monoclinic FInSe (C2/m) | vdW-DF-cx | effective mass of electrons: 0.22 mₑ
Ca5Te3O14 (Cmce) | r2SCAN | effective mass of electrons: 0.54 mₑ
tetragonal Al5As4Sb (I-4m2) | PBEsol+D3(BJ) (remark: doubtful) | effective mass of electrons: 0.34 mₑ
trigonal GaGeSbSe (P3m1), 2D sheet, 2 layers | HSE12 | effective mass of electrons: 0.15 mₑ
monoclinic Hg3Pb3S2Se4 (Cm) | r2SCAN | effective mass of electrons: 0.32 mₑ
Na2Pb3Te4 (C2/m) | r2SCAN+rVV10 | effective mass of electrons: 0.52 mₑ
cubic BrTl (Pm-3m) | WC | effective mass of electrons: 0.20 mₑ [lab value: electron mass = 0.52 m_e (polaron mass, low temperature, cyclotron resonance)]
monoclinic CdMg4STe6Zn2 (Cm) | PBEsol | effective mass of electrons: 0.15 mₑ
cubic As3K6NbO (P213) | r2SCAN+rVV10 | effective mass of electrons: 1.20 mₑ
tetragonal yttrium indium gallium nitride YInGa2N4 (I-4) | MS2 | effective mass of electrons: 0.19 mₑ
monoclinic BaSe3Sr5Te3 (Cm) | PBEsol (remark: doubtful) | effective mass of electrons: 0.36 mₑ
tetragonal MoN4Na2Si (I-4), +4.5% biaxial strain in the (001) plane | r2SCAN+D3(BJ)-ATM | effective mass of electrons: 1.04 mₑ
triclinic C18H26Cl2N2 (P-1) | r2SCAN+rVV10 | effective mass of electrons: 8.50 mₑ
LaMo(PO4)2 (P-3m1) | r2SCAN+U | effective mass of electrons: 24.00 mₑ
triclinic BrCsF3Sb (P-1) | r2SCAN | effective mass of electrons: 1.20 mₑ
monoclinic CuO8RbSe2 (C2/m) | r2SCAN | effective mass of electrons: 3.70 mₑ
monoclinic sodium magnesium hafnium telluride Na2MgHfTe4 (P2/m) | r2SCAN+rVV10 | effective mass of electrons: 0.41 mₑ
Sr2BiSbO6 (R-3) | rSCAN | effective mass of electrons: 0.46 mₑ
trigonal LaMnO6Sb (P312) | r2SCAN | effective mass of electrons: 1.33 mₑ
LiHg2InSe2S2 (P-4), +1% biaxial strain in the (001) plane | mBEEF | effective mass of electrons: 0.16 mₑ
Mg3HfTi2Ir3Ga3 (Imm2) | rev-vdW-DF2 (remark: doubtful) | effective mass of electrons: 2.14 mₑ
InSe (Pnnm) | PBEsol+D3(BJ) | effective mass of electrons: 0.22 mₑ [lab value: InSe (phase not stated): electron mass = 0.143 m_e]
rhombohedral O12P3SbZr (R3c) | r2SCAN | effective mass of electrons: 0.52 mₑ
rhombohedral lithium lead tin bromide Li2PbSnBr6 (R3) | r2SCAN+rVV10 | effective mass of electrons: 1.50 mₑ